Crystal	Symmetry	Method	Band gap pressure coefficient [meV/GPa]	Calculated ∂E_g/∂(ln V) [eV]	Calculated derivative of the smallest direct gap with respect to ln V [eV]	Hydrostatic bulk modulus [GPa]
Ba4Ag4Si2Te9	Pbam, no. 55	r²SCAN+rVV10	5.9	-0.23	0.20	39.0